Calculations on ErMoO4 (I41/amd) with r2SCAN+SOC (remark: doubtful; another spin order may be lower) yield a total magnetic moment per formula unit of 1.94 μB.

Calculations on BiAs2S4 (P1) with r2SCAN+rVV10 yield a total magnetic moment per formula unit of 0.00 μB.

With hybrid DFT (HSE06), we obtain for Cs2RbCr3Se6 (Cm) (remark: another spin order may be lower) a total magnetic moment per formula unit of 9.0 μB.

Calculations on CuZnO(AsO4) (Pnnm) with DFT (r2SCAN) yield a total magnetic moment per formula unit of 0.00 μB.

Calculations on Sr2LaRuO6 (P21) with DFT (r2SCAN) yield a total magnetic moment per formula unit of 0.00 μB.

With DFT (PBE), we obtain for SrCuAl2Si (P4/nmm) a total magnetic moment per formula unit of 0.00 μB.

With DFT (r2SCAN), we obtain for ZrTi2O6 (Pnma) a total magnetic moment per formula unit of 0.00 μB.

Calculations on YSiS (P3m1) with DFT (PBEsol) yield a total magnetic moment per formula unit of 0.00 μB.

With DFT (r2SCAN), we obtain for IrZn2 (I4/mmm) a total magnetic moment per formula unit of 0.00 μB.

Calculations on Th2Co2In (P4/mbm) with DFT (PBEsol) yield a total magnetic moment per formula unit of 0.00 μB.

With DFT (r2SCAN), we obtain for KZnGa3P4 (P3m1) a total magnetic moment per formula unit of 0.00 μB.

Calculations on Ca2H3Br (R-3m) with r2SCAN+rVV10 yield a total magnetic moment per formula unit of 0.00 μB.